{"compound": "Ba2FeV2O8(OH)", "space_group": "P21/m", "method": "r²SCAN+U", "magnetic moment per atom [μB/atom]": 0.0}
{"compound": "K2NaFeBr6", "space_group": "Fm-3m", "method": "PBEsol", "remark": "not the ground state", "magnetic moment per atom [μB/atom]": 0.5}
{"compound": "CeMnAsO", "space_group": "P4/nmm", "method": "r²SCAN", "magnetic moment per atom [μB/atom]": 0.0}
{"compound": "Cu2Cr3SbSe8", "space_group": "R-3m", "system": "spins 120° order", "method": "WC", "magnetic moment per atom [μB/atom]": 0.0}